Calculated properties

GFN1-xTB (tight binding) run on CSi₇ (P4̄m2, #115) finished: volume = 18.8 Å³ per atom
r²SCAN run on GeSiON₂ (Cm, #8) finished: volume = 12.7 Å³ per atom
r²SCAN run on CsSrRh₄As₄ (P4/mmm, #123) finished: bulk modulus = 62 GPa
PBE+U run on MgVFeO₄ (Cmcm, #63) finished: net moment = 0.00 μB per atom
HSE06 run on spinel Na₂WO₄ finished: computed least direct gap = 6.71 eV, computed band gap with spin-orbit coupling = 6.70 eV, density = 5.10 g/cm³, energy above competing phases = -80 meV/atom
PBEsol run on Ta₃Ru₂W (P4/mmm, #123) finished: density = 16.22 g/cm³, mean distance to the nearest neighbour = 2.721 Å, lattice constant a = 3.173 Å, lattice constant c = 9.443 Å, mean distance from the W site to its 12 nearest neighbours = 2.879 Å
r²SCAN run on Ta₃C₂ (R3̄m, #166) finished: phonon-limited resistivity at 300 K along the best direction in r2SCAN = 9.53 μΩ cm, ratio of the highest to the lowest resistivity by direction in r2SCAN = 2, phonon-limited resistivity at 77 K by Ziman's formula in r2SCAN = 1.78 μΩ cm, rise of the phonon-limited resistivity with temperature at 300 K in r2SCAN = 0.426 % per K, Drude lifetime of the electrons at 300 K = 12.1 fs, plasma energy in r2SCAN = 5.31 eV
r²SCAN run on ScCo₂Ge (Fm3̄m, #225) finished: largest atomic moment = 1.15 μB, magnetisation = 0.00 T, size of the spin polarisation at Fermi level = 0.0 %, lead of parallel spins over the best other order = -31 meV per magnetic atom